Crystal & Space group & Theory & Result \\
\hline
tetragonal WAs & P4/nmm & PET-OMAD-S (machine-learned potential) & unit cell volume (4 atoms) 61.75 Å³ \\
tetragonal Fe2USi2 & I4/mmm & SevenNet-0 (machine-learned potential) & cell volume (Z = 2) 144.6 Å³ \\